Compound & Space group & Case & Functional & Remark & Result \\
\hline
Ca2 Nb2 O7 & Fd-3m & missing oxygen atom (v$_{O}$), site 8a at 0.12 0.12 0.12, in the growth that favours it most & r2SCAN with HSE06 band edges & further charges may be stable; The perfect crystal gains by a distortion that a defect or a carrier set off in another calculation, so it is probably unstable at 0 K, and these numbers are for the undistorted form & formation energy with Fermi level at valence band top (charge +2) -3.40 eV \\
B2 Ba1 Hf1 O6 & R-3c & potassium dopant on a barium site (K$_{Ba}$), in the growth that favours it most & r2SCAN with HSE06 band edges & further charges may be stable & formation energy with Fermi level at valence band top (charge 0) 1.47 eV; formation energy with Fermi level at valence band top (charge -1) 2.56 eV \\
Al2S3 & I41/amd & Cl on S's site, site 16h at 0 0.01 0.08, in the growth that favours it most & r2SCAN with HSE06 band edges & - & formation energy with Fermi level at valence band top (charge +1) -1.65 eV; formation energy with Fermi level at valence band top (charge 0) 0.89 eV; formation energy with Fermi level at valence band top (charge -1) 3.87 eV \\
Be1 P2 Si1 & I-42d & aluminum dopant on a beryllium site (Al$_{Be}$), in the growth that favours it most & r2SCAN with HSE06 band edges & - & formation energy with Fermi level at valence band top (charge +1) -0.87 eV; formation energy with Fermi level at valence band top (charge 0) 0.95 eV \\
Ag2 P1 Se3 & P2$_1$2$_1$2$_1$ & fluorine dopant on a selenium site (F$_{Se}$), site 4a at 0.24 0.2 0.79, in the growth that favours it most & r2SCAN with HSE06 band edges & - & formation energy with Fermi level at valence band top (charge +1) 0.47 eV; formation energy with Fermi level at valence band top (charge -1) 2.21 eV \\
In4 O12 Sn3 & P1 & antimony dopant on a tin site (Sb$_{Sn}$), site 1a at 0.4 0.69 0.86, in the growth that favours it most & r2SCAN with HSE06 band edges & further charges may be stable; Its formation energy is below zero at every Fermi level, so either the crystal takes up this defect in bulk, or a competing phase that would limit it isn't listed & formation energy with Fermi level at valence band top (charge +1) -3.46 eV \\
Li2 Mg1 Si1 & P-43m & missing lithium atom (v$_{Li}$), site 1a at 0 0 0, in the growth that favours it most & r2SCAN with HSE06 band edges & Its formation energy is below zero at every Fermi level, so either the crystal takes up this defect in bulk, or a competing phase that would limit it isn't listed & formation energy with Fermi level at valence band top (charge 0) -0.38 eV; formation energy with Fermi level at valence band top (charge -1) -0.37 eV \\
Ge1 P1 Rb3 Se7 & P-1 & fluorine dopant on a selenium site (F$_{Se}$), site 2i at 0.46 0.08 0.28, in the growth that favours it most & r2SCAN+rVV10 with HSE06 band edges & - & formation energy with Fermi level at valence band top (charge +1) -0.13 eV; formation energy with Fermi level at valence band top (charge 0) 1.07 eV; formation energy with Fermi level at valence band top (charge -1) 3.18 eV \\